r²SCAN gives Ga3PtCa3 in C2/m a cell volume V (28 atoms) of 663.3 Å³.